Crystal	Symmetry	Case	Functional	Remark	Result
BeO	P42/mnm	-	DFT (r2SCAN)	-	electron band mass 0.59 m_e
perovskite SrOsO3	Pnma	-	DFT (r2SCAN)	-	K_0 200 GPa
InGaAs2	P3m1	+2.4% biaxial strain in the (10-10) plane, other dimensions held	DFT (r2SCAN)	-	mean nearest-neighbour distance 2.565 Å; minimum distance from In to its nearest neighbors 2.622 Å; longest In–X distance (X = first-shell neighbor) 2.701 Å
K2(H3PO4)(SeO4)	Pc	-	DFT (r2SCAN)	-	EFG tensor eigenvalue V_zz for P -4.63 ×10²¹ V/m²; phosphorus electric field gradient (EFG) asymmetry parameter 0.23; EFG tensor eigenvalue V_zz for Se -3.02 ×10²¹ V/m²; selenium electric field gradient (EFG) asymmetry parameter 0.44
BaCaTi2N4	P4mm	-	r²SCAN shifted to the HSE06 gap	-	static refractive index n(0) 2.65; ε_∞ 7.01; refractive index at a wavelength of 589 nm 2.88; zero-frequency electronic birefringence Δn(0) 0.057; optical birefringence at 589 nm 0.027; photon energy hν at the 1 per micron onset of direct absorption 1.95 eV
CaCu2O4	I41/a	-	DFT (r2SCAN)	-	frequency of the strongest Raman-active phonon 523 1/cm; area fraction of the most intense Raman line in per cent 43; differential Raman cross section per unit volume of the strongest line 2900 ×10⁻⁹ per cm per sr; summed Raman efficiency ΣS_i (all peaks) 6900 ×10⁻⁹ per cm per sr; isotropic average of the electronic dielectric tensor 8.08
Cs2TeCl4F2	I4/mmm	-	r²SCAN+rVV10	-	EFG tensor eigenvalue V_zz for Cs -3.22 ×10²¹ V/m²; cesium electric field gradient (EFG) asymmetry parameter 0.00; size of the Cs NMR quadrupolar coupling C_Q 0.267 MHz; highest NQR transition frequency for Cs 0.057 MHz; EFG tensor eigenvalue V_zz for Te 11.3 ×10²¹ V/m²; tellurium electric field gradient (EFG) asymmetry parameter 0.00
Ti6ZnGa	P-6m2	-	DFT (r2SCAN)	the magnetic order is undecided	largest atom-resolved magnetic moment 0.23 Bohr magnetons; saturation magnetisation μ_0M_s 0.07 T; absolute value of the spin polarization at E_F 0.00 %